Simulation summary

Formula, Symmetry, Method, Bulk modulus B_0 [GPa]
PtCo2Ni2Al5, R3m, PET-OMat-S (machine-learned potential), 164
BaCaO2, P4/mmm, rigid-ion Morse (force field), 71
Ba2InGaS5, Cmc21, r2SCAN+rVV10, 48
Co2PtFe8, "C2/m, No. 12", MACE-MPA-0 (machine-learned potential), 207
Ca8As5I, "I-4, No. 82", r2SCAN+rVV10, 46
AgCdI3, "C2/m, No. 12", r2SCAN meta-GGA, 14
La4Au3Zn, "Pmm2, No. 25", r2SCAN meta-GGA, 62
RuPt3, "Pmmm, No. 47", r2SCAN meta-GGA, 289
Hg4CdSe5, "P3m1, No. 156", r2SCAN+rVV10, 53
Sr2La3PaN6, C2/m, r2SCAN meta-GGA, 112
ErAgTe2, "P-42_1m, No. 113", r2SCAN+rVV10, 50
K3NaSn3Se8, "P4/nbm, No. 125", r2SCAN+rVV10, 20